Computed values

Ni<sub>4</sub>Pt<sub>5</sub>Cu in P4/mmm; GGA-PBEsol (remark: another spin order may be lower); magnetic moment: 4.37 μB/formula unit
ZrFe<sub>4</sub>SiGe in Cmmm; rMS-RPBEl (remark: another spin order may be lower); total spin moment: 4.11 μB/formula unit
Mn<sub>3</sub>Al<sub>4</sub>Si<sub>2</sub> in I4/mmm; r2SCAN meta-GGA (remark: the magnetic order is undecided); net magnetic moment: 2.35 μB per formula unit
TiAu<sub>2</sub>Al in P4/mmm; GGA-PBEsol; total spin moment per formula unit: 0.94 μB
Na<sub>3</sub>Li<sub>3</sub>Al<sub>2</sub>P<sub>4</sub> in Pmm2; r2SCAN meta-GGA; total magnetic moment per formula unit: 0.00 μB
CsBa<sub>4</sub>O<sub>4</sub> in I4/m; r2SCAN meta-GGA; total magnetic moment: 0.00 μB per formula unit
Cs4RuPtF12 in P-3m1; r2SCAN meta-GGA (remark: another spin order may be lower); net moment: 2.00 μB/formula unit
Fe<sub>2</sub>AsS<sub>3</sub> in P2<sub>1</sub>; r2SCAN meta-GGA; total spin moment per formula unit: 0.00 μB